compound, space group, case, method, mean isomer shift against CaSnO3 or SnO2 [mm/s]
AuSn5Te4, "I4/mmm, tetragonal", 119Sn nuclear gamma resonance (NGR) spectrum, r2SCAN+rVV10, 3.18
NbPd12Sn3, "P4/mmm, tetragonal", 119Sn nuclear gamma resonance (NGR) spectrum, r2SCAN, 1.67